Calculated properties

compound	symmetry	case	functional	remark	result
PrOI(001)/InP(110) junction, coincidence cell 2	-	-	r2SCAN+rVV10 with HSE06 band edges	4f levels left out	valence-band edge of the film above that of the substrate -1.51 eV; conduction-band edge of the film above that of the substrate 1.43 eV
cubic inverse perovskite Ca3GeO	-	Ca vacancy hopping, ion charge: 2, path: the easiest	r2SCAN on a learned potential's paths	-	activation energy for migration 0.70 eV
triclinic AgInCr2O8·2H2O	#2	-	DFT-r2SCAN	-	Ag-site Vzz 8.77 ×10²¹ V/m²; EFG asymmetry parameter η at the Ag site 0.80; In-site Vzz 1.05 ×10²¹ V/m²; EFG asymmetry parameter η at the In site 0.91; In quadrupolar coupling constant CQ (absolute value) 19.6 MHz; highest NQR transition frequency for In 3.03 MHz
monoclinic AlLiO6Si2	#15	substitutional Ni on the Li site	r2SCAN with HSE06 band edges	further charges may be stable	number of unpaired electrons in the +1 charge state 2; number of unpaired electrons in the 0 charge state 1; number of unpaired electrons in the -1 charge state 0.00; number of unpaired electrons in the -3 charge state 0.00